Computed values

With r2SCAN meta-GGA, we obtain for RhAuF$_{5}$ (space group C2/c, monoclinic) a unit cell volume (28 atoms) of 421.7 Å³ and a volume per atom of 15.06 Å³. Calculations on AlNbHf$_{2}$ (space group P4/mmm, tetragonal) with MACE-MPA-0 (machine-learned potential) yield a unit cell volume (Z = 1) of 76.60 Å³ and a volume per atom of 19.15 Å³. With DFT (PBEsol), we obtain for GaInScN$_{3}$ (space group P3m1, trigonal) a unit cell volume (Z = 1) of 66.11 Å³. With DFT (PBE), we obtain for RuErSi (space group Pnma, orthorhombic) a unit cell volume (Z = 4) of 212.0 Å³. Calculations on GaLiS$_{2}$ (space group I$\bar{4}$2d, tetragonal) with DFT (PBEsol) (remark: doubtful) yield a unit cell volume of 321.5 Å³ and a number of formula units Z of 4. With PET-OMat-S (machine-learned potential), we obtain for Co$_{3}$Fe (space group C2/m, monoclinic) a unit cell volume (Z = 2) of 88.65 Å³ and a volume per atom of 11.08 Å³. With rev-vdW-DF2, we obtain for InB$_{2}$P$_{3}$ (space group Fmm2, orthorhombic) a unit cell volume (Z = 4) of 449.5 Å³ and a volume per atom of 18.73 Å³. Calculations on GaFe (space group Cmcm, orthorhombic) with r2SCAN meta-GGA (remark: not the ground state) yield a unit cell volume (8 atoms) of 105.8 Å³.